formula	space group	system	functional	result
sodium tetraiodoindate (NaInI4)	P2_1/c	-	HSE06	calculated bandgap 3.27 eV
Zn4Ag2Sr3	C2/m	-	r2SCAN	ε″ (interband, 0.5 eV) 81; ε″ (interband, 0.75 eV) 32; ε″ (interband, 1 eV) 20; ε″ (interband, 1.25 eV) 17; ε″ (interband, 1.5 eV) 15; ε″ (interband, 2 eV) 7.8
In2Au5Pd5	C2/m	-	r2SCAN	N(EF) 0.33 per eV per atom
TlBiTe2	R-3m	Sn on Bi's site, in the growth that favours it most	r2SCAN+rVV10 with HSE06 band edges	formation energy (EF = Eg/2) -0.01 eV
ZnAg4Sr	P-6m2	-	r2SCAN	bulk elastic modulus 69 GPa
Zr2SnO5	P4/mmm	-	r2SCAN+rVV10	volume per atom 16.4 Å3/atom
Cu2Mn2Ca3As4	P-3m1	-	r2SCAN	calculated Eg (direct) 0.99 eV
Al2TiI6Br2	C2/m	-	r2SCAN+U+rVV10	distance between the nearest aluminum and bromine atoms 2.35 Å; distance between the nearest aluminum and iodine atoms 2.50 Å; distance between the nearest titanium and bromine atoms 2.75 Å
UTlK2Br8	P2/m	-	HSE06	maximum magnitude of the atomic-sphere moment μ(U) 1.93 Bohr magnetons; maximum magnitude of the atomic-sphere moment μ(Br) 0.22 Bohr magnetons; maximum magnitude of the atomic-sphere moment μ(Tl) 0.20 Bohr magnetons
MgHgTe2	I-42d	Li on Mg's site	DD-RSH-CAM	transition level ε(-/+) measured from the VBM 0.44 eV; transition level ε(-/+) measured down from the CBM 1.58 eV
CdPd5Mg2	Pbam	-	r2SCAN	elongation of the crystal's equilibrium form 1.01; flatness of the Wulff construction 1.01; relative area of the most exposed facet family in the Wulff construction 30 %; Wulff-shape surface energy Σγ_hkl A_hkl/ΣA_hkl 1.354 J m-2; 5 nm particle formation energy -0.383 eV/atom; equilibrium crystal shape (ECS) sphericity Ψ 0.94
dimorphite (tetraarsenic trisulfide)	-	temperature: 600, bands: hse06, doping: 21	Boltzmann transport with scattering in proportion to the density of states (r2SCAN's bands fitted to HSE06's, with spin-orbit coupling)	n-type Seebeck coefficient S (n = 10²¹ cm⁻³, T = 600 K, τ⁻¹ ∝ DOS) -19 μV K⁻¹; Seebeck coefficient at 600 K and a hole concentration of 10²¹ cm⁻³ with a scattering rate proportional to the density of states 38 μV K⁻¹